Simulation summary

DFT-r2SCAN predicts that LuP3O9 [Cc] has a Kurtz–Perry effective second-harmonic generation coefficient dKP of 0.44 pm/V, a largest nonlinear optical coefficient d with fundamental and second harmonic polarised in the same direction of 0.72 pm/V and a Miller's delta of 0.137 pm/V.
DFT-r2SCAN gives CdZn4Te4S [Imm2, orthorhombic] a Kurtz–Perry effective second-harmonic generation coefficient dKP of 36.7 pm/V, a largest nonlinear optical coefficient d with fundamental and second harmonic polarised in the same direction of 52.4 pm/V and a Miller's delta of 0.140 pm/V.
DFT-r2SCAN predicts that SrGe3S4 [Pm, monoclinic] has a Kurtz–Perry effective second-harmonic generation coefficient dKP of 14.1 pm/V, a largest nonlinear optical coefficient d with fundamental and second harmonic polarised in the same direction of 24.1 pm/V and a Miller's delta of 0.021 pm/V.
DFT-r2SCAN gives Mg2B24C [P-4n2] a Kurtz–Perry effective second-harmonic generation coefficient dKP of 4.56 pm/V, a largest nonlinear optical coefficient d with fundamental and second harmonic polarised in the same direction of 6.23 pm/V and a Miller's delta of 0.014 pm/V.
DFT-r2SCAN predicts that Nd(HCO2)3 [R3m, rhombohedral] has a Kurtz–Perry effective second-harmonic generation coefficient dKP of 1.69 pm/V, a largest nonlinear optical coefficient d with fundamental and second harmonic polarised in the same direction of 2.41 pm/V and a Miller's delta of 0.236 pm/V.
DFT-r2SCAN predicts that Cs2LiAsO4 [Cmc21] has a Kurtz–Perry effective second-harmonic generation coefficient dKP of 1.10 pm/V, a largest nonlinear optical coefficient d with fundamental and second harmonic polarised in the same direction of 1.56 pm/V and a Miller's delta of 0.204 pm/V.
DFT-r2SCAN predicts that Mg2ZnMoO6 [R3, rhombohedral] has a Kurtz–Perry effective second-harmonic generation coefficient dKP of 8.70 pm/V, a largest nonlinear optical coefficient d with fundamental and second harmonic polarised in the same direction of 12.0 pm/V and a Miller's delta of 0.240 pm/V.
DFT-r2SCAN predicts that K3LiP2O7 [C2221] has a Kurtz–Perry effective second-harmonic generation coefficient dKP of 0.03 pm/V, a largest nonlinear optical coefficient d with fundamental and second harmonic polarised in the same direction of 0.05 pm/V and a Miller's delta of 0.014 pm/V.
DFT-r2SCAN gives Cu2MgSiSe2S2 [C2, monoclinic] a Kurtz–Perry effective second-harmonic generation coefficient dKP of 4.38 pm/V, a largest nonlinear optical coefficient d with fundamental and second harmonic polarised in the same direction of 6.66 pm/V and a Miller's delta of 0.025 pm/V.
DFT-r2SCAN gives MgTa2O6 [Pmn21] a Kurtz–Perry effective second-harmonic generation coefficient dKP of 4.30 pm/V, a largest nonlinear optical coefficient d with fundamental and second harmonic polarised in the same direction of 10.1 pm/V and a Miller's delta of 0.077 pm/V.
DFT-r2SCAN gives BaSrSi4O4N4 [P1] a Kurtz–Perry effective second-harmonic generation coefficient dKP of 0.67 pm/V, a largest nonlinear optical coefficient d with fundamental and second harmonic polarised in the same direction of 1.06 pm/V and a Miller's delta of 0.050 pm/V.
DFT-r2SCAN predicts that ZnInGaO4 [R3m] has a Kurtz–Perry effective second-harmonic generation coefficient dKP of 2.00 pm/V, a largest nonlinear optical coefficient d with fundamental and second harmonic polarised in the same direction of 2.56 pm/V and a Miller's delta of 0.068 pm/V.
DFT-r2SCAN predicts that Ca2MgAsP [Cmc2_1, orthorhombic] has a Kurtz–Perry effective second-harmonic generation coefficient dKP of 4.86 pm/V, a largest nonlinear optical coefficient d with fundamental and second harmonic polarised in the same direction of 8.63 pm/V and a Miller's delta of 0.018 pm/V.
DFT-r2SCAN gives NaDy(SO4)2·H2O [P3_121, trigonal] a Kurtz–Perry effective second-harmonic generation coefficient dKP of 0.01 pm/V, a largest nonlinear optical coefficient d with fundamental and second harmonic polarised in the same direction of 0.01 pm/V and a Miller's delta of 0.002 pm/V.
DFT-r2SCAN gives AgGaAl4S8 [P-42m, tetragonal] a Kurtz–Perry effective second-harmonic generation coefficient dKP of 5.12 pm/V, a largest nonlinear optical coefficient d with fundamental and second harmonic polarised in the same direction of 7.00 pm/V and a Miller's delta of 0.089 pm/V.
DFT-r2SCAN gives AgGaP2S6 [C2, monoclinic] a Kurtz–Perry effective second-harmonic generation coefficient dKP of 4.28 pm/V, a largest nonlinear optical coefficient d with fundamental and second harmonic polarised in the same direction of 8.82 pm/V and a Miller's delta of 0.025 pm/V.